Calculated properties

Task: estimate the DFT (r2SCAN) result for Mo2WV2 (C2/m).
Answer: absorption of a small sphere in water (400 to 700 nm) 10 μm²/μm³ and absorption of a small sphere in water (700 to 1350 nm) 3.8 μm²/μm³

Q: What does DFT (r2SCAN) give for Ga2Ru2YLa (P-3m1)?
A: The absorption of a small sphere in water (400 to 700 nm) is 15 μm²/μm³ and the absorption of a small sphere in water (700 to 1350 nm) is 4.0 μm²/μm³.

Task: estimate the r2SCAN+rVV10 result for Pt3K2CsP2 (R-3m).
Answer: absorption of a small sphere in water (400 to 700 nm) 24 μm²/μm³ and absorption of a small sphere in water (700 to 1350 nm) 8.1 μm²/μm³

Task: estimate the DFT (r2SCAN) result for Zr2Co3Pt (R-3m).
Answer: absorption of a small sphere in water (400 to 700 nm) 13 μm²/μm³ and absorption of a small sphere in water (700 to 1350 nm) 3.4 μm²/μm³

Q: What does DFT (r2SCAN) give for Ni3Fe2La (P6/mmm)?
A: The absorption of a small sphere in water (400 to 700 nm) is 13 μm²/μm³ and the absorption of a small sphere in water (700 to 1350 nm) is 4.5 μm²/μm³.

Q: What does DFT (r2SCAN) give for Au2CoLa4 (C2/m)?
A: The absorption of a small sphere in water (400 to 700 nm) is 21 μm²/μm³ and the absorption of a small sphere in water (700 to 1350 nm) is 5.5 μm²/μm³.

Task: estimate the DFT (r2SCAN) result for Zn15AgPd4 (P4/mmm).
Answer: absorption of a small sphere in water (400 to 700 nm) 21 μm²/μm³ and absorption of a small sphere in water (700 to 1350 nm) 2.2 μm²/μm³

Q: What does DFT (r2SCAN) give for Ni4NbAs2 (P4_2/mnm)?
A: The absorption of a small sphere in water (400 to 700 nm) is 15 μm²/μm³ and the absorption of a small sphere in water (700 to 1350 nm) is 5.6 μm²/μm³.

Task: estimate the DFT (r2SCAN) result for Co21B6Sb2 (Fm-3m).
Answer: absorption of a small sphere in water (400 to 700 nm) 14 μm²/μm³ and absorption of a small sphere in water (700 to 1350 nm) 4.7 μm²/μm³

Task: estimate the DFT (r2SCAN) result for Y2Zn3Sn (Pmm2).
Answer: absorption of a small sphere in water (400 to 700 nm) 18 μm²/μm³ and absorption of a small sphere in water (700 to 1350 nm) 6.5 μm²/μm³

Task: estimate the DFT (r2SCAN) result for InPt2Se3 (P-3m1).
Answer: absorption of a small sphere in water (400 to 700 nm) 14 μm²/μm³ and absorption of a small sphere in water (700 to 1350 nm) 6.9 μm²/μm³

Task: estimate the DFT (r2SCAN) result for TaWMo6 (P4/mmm).
Answer: absorption of a small sphere in water (400 to 700 nm) 9.7 μm²/μm³ and absorption of a small sphere in water (700 to 1350 nm) 4.0 μm²/μm³

Q: What does DFT (r2SCAN) give for CoMnY (Imma)?
A: The absorption of a small sphere in water (400 to 700 nm) is 16 μm²/μm³ and the absorption of a small sphere in water (700 to 1350 nm) is 4.5 μm²/μm³.

Q: What does r2SCAN+rVV10 give for Zr2CBi2 (R-3m)?
A: The absorption of a small sphere in water (400 to 700 nm) is 15 μm²/μm³ and the absorption of a small sphere in water (700 to 1350 nm) is 4.7 μm²/μm³.

Q: What does DFT (r2SCAN) give for Fe2AuAl3 (P4/mmm)?
A: The absorption of a small sphere in water (400 to 700 nm) is 17 μm²/μm³ and the absorption of a small sphere in water (700 to 1350 nm) is 4.8 μm²/μm³.

Q: What does DFT (r2SCAN) give for RhCoLa6 (R-3)?
A: The absorption of a small sphere in water (400 to 700 nm) is 18 μm²/μm³ and the absorption of a small sphere in water (700 to 1350 nm) is 4.7 μm²/μm³.